C27H22N2O (P-1, triclinic) by rVV10 => distance from C to its farthest first-shell neighbor 1.531 Å